DFT results

Compound	Space group	System	Method	Density of electronic states g(E) within roughly 0.4 eV on either side of the Fermi level [states/eV per atom]
trigonal Ag5Pb2O6	No. 162	substitutional C on the O site, 1 in 12	DFT-r2SCAN	0.172
AuNa2Ag	I-4m2	-	BEEF-vdW	0.289